1. Rb3RuF6 (P-1): r2SCAN meta-GGA hole effective mass at 10° from the b axis 37 m₀
2. TmCuB5O10 (Ibam): r2SCAN meta-GGA m_h* along b 4.3 m₀, hole mass along the a-axis 14 m₀, hole effective mass along the c axis 18 m₀
3. K2ReCl6 (P4/mnc): r²SCAN+rVV10 m_h* (ab plane) 1.4 m₀
4. K2UBr4Cl2 (C2/m): r²SCAN+U m_h* along b 5.8 m₀, hole mass 18° off the c-axis 8.5 m₀, m_h* (18° from a*) 34 m₀